Calculated properties

Within DFT-r2SCAN, O7 Si2 Sn2 Tl2 in P3̄m1 is found to have a nearest neighbours (Si–O) of 1.63 Å, a nearest neighbours (Sn–O) of 2.08 Å and a nearest neighbours (Tl–O) of 2.99 Å.
Within DFT-r2SCAN, Au2 Ho2 Sn1 in P4₂/mnm is found to have a nearest neighbours (Au–Au) of 2.83 Å, a nearest neighbours (Ho–Au) of 2.90 Å and a nearest neighbours (Au–Sn) of 3.08 Å.
La2FeGa3 in P63/mmc was studied in DFT-r2SCAN, where its nearest neighbours (Fe–Ga) equals 2.66 Å and its nearest neighbours (La–Ga) equals 3.18 Å.
Within DFT-r2SCAN, La2 Rh4 Sn3 Zn1 in P4̄m2 is found to have a nearest neighbours (Rh–Sn) of 2.60 Å, a nearest neighbours (Rh–Zn) of 2.61 Å and a nearest neighbours (La–Rh) of 3.39 Å.